Calculated properties

compound, symmetry, theory, result
GeHfNi2, Cmcm, r²SCAN, second-order elastic constant C11 242 GPa; second-order elastic constant C12 167 GPa; second-order elastic constant C13 163 GPa; second-order elastic constant C22 281 GPa; second-order elastic constant C23 78.5 GPa; second-order elastic constant C33 289 GPa
Ag2BiZn, P4/mmm, r²SCAN, per-atom electron population of the occupied Ag(4d) states 9.9; centroid of the occupied Ag 4d PDOS (EF = 0) -5.17 eV; per-atom electron population of the occupied Zn(3d) states 10; centroid of the occupied Zn 3d PDOS (EF = 0) -7.79 eV; per-atom electron population of the occupied Bi(6s) states 1.9; centroid of the occupied Bi 6s PDOS (EF = 0) -11.01 eV